Simulation summary

Co2O3 in Pbcn was studied in r2SCAN+U, where its unit cell volume equals 164.4 Å³ and its number of atoms in the cell equals 20.